| compound | space group | system | observed | functional | remark | computed band gap [eV] |
|---|---|---|---|---|---|---|
| SrZr0.125Hf0.875O3 | Pnma, orthorhombic | random alloy | - | HSE | - | 5.87 |
| NpCdCa2O6 | R3, rhombohedral | - | - | HSE | - | 3.82 |
| Ba6Se3SCl2 | C2/m, monoclinic | - | - | HSE | - | 0.00 |
| ZrHfCa2N4 | P2/m, monoclinic | - | - | HSE | - | 1.41 |
| Pr5C2Br9 | P21/c, monoclinic | - | - | HSE | 4f levels left out | 2.14 |
| Sc(OH)2Cl | P21/m | - | - | r²SCAN+rVV10 | - | 3.89 |
| Ba2VO9P2 | C2/c, monoclinic | - | - | HSE | - | 3.96 |
| Ag2Sr2SiGe | P4mm, tetragonal | - | - | HSE | - | 0.00 |
| InAsS3 | Cmc21, orthorhombic | - | - | optB86b-vdW | - | 0.96 |
| Sn4S5O | Cm, monoclinic | - | - | HSE | - | 1.76 |
| CsCl-type CdY | - | - | - | r²SCAN | - | 0.00 |
| MoTa3C4 | R-3m, rhombohedral | - | - | r²SCAN+SOC | - | 0.00 |
| Li2LaIO6 | R-3 | - | - | r²SCAN | - | 3.74 |
| AlInTiY | P4mm, tetragonal | - | - | HSE | not the ground state | 0.00 |
| Pb4MgSe4S | Immm, orthorhombic | - | - | TASK | - | 1.37 |
| SnZrSi2Se6 | R3, rhombohedral | - | - | HSE | - | 1.65 |
| Mg2SnS3 | P3m1, trigonal | - | - | HLE17 | - | 1.73 |
| FeHg2RbF8 | P-1, triclinic | - | - | HSE | - | 3.90 |
| Mo4W | C2/m, monoclinic | - | - | HSE03 | - | 0.00 |
| MoZrW2S8 | P3m1, trigonal | fixed W2TiMoS8 cell | - | r²SCAN+rVV10 | - | 0.00 |
| SnNi2Pd | P4/mmm, tetragonal | - | - | HSE | - | 0.00 |
| Cs6Br3ClF2 | C2/m, monoclinic | - | - | HSE | - | 5.60 |
| SbN | Pnma, orthorhombic | - | - | r²SCAN+D4 | - | 1.27 |
| SiSSe | Pmm2, orthorhombic | - | - | SOGGA | - | 0.45 |
| K2SnSeTe | P21/m | +2.25% uniaxial strain along [010] | - | AM05 | - | 0.80 |
| Cd4Bi | P-3m1 | on the lattice of In4Bi | - | HSE | - | 0.00 |
| AgMgInSe3 | Cm | - | - | HSE | - | 1.21 |
| HfPdNiAl | P-6m2 | - | - | LAK | - | 0.00 |
| HfGa5AcLa4SrO18 | P3, trigonal | - | - | HSE | - | 5.59 |
| beta-NaFeO2-type GaLiSe2 | - | - | band gap = 3.57 eV | HSE | - | 3.20 |
| ZnAuAgSiS4 | I-4, tetragonal | (001) biaxial strain, ε_∥ = +2%, ε_⊥ = 0 | - | HSE | - | 1.80 |
| OsRhYb2O6 | C2/m, monoclinic | - | - | HSE | - | 0.45 |